Formula & Space group & Functional & Result \\
\hline
MnO6SbSr2 & #87 & r2SCAN+U & magnitude of the spin contribution to the manganese magnetic moment in the presence of SOC 3.34 μ_B; spin contribution to the total magnetic moment with SOC 4.00 μB per formula unit \\
Ce6S12U & #148 & r2SCAN+rVV10 & magnitude of the spin contribution to the cerium magnetic moment in the presence of SOC 0.81 μ_B; magnitude of the spin contribution to the uranium magnetic moment in the presence of SOC 1.17 μ_B; spin contribution to the total magnetic moment with SOC 5.85 μB per formula unit \\
LiNa2S4U & #10 & r2SCAN meta-GGA & magnitude of the spin contribution to the uranium magnetic moment in the presence of SOC 1.06 μ_B \\
IrTe4V & #8 & r2SCAN+rVV10 & magnitude of the spin contribution to the vanadium magnetic moment in the presence of SOC 1.42 μ_B \\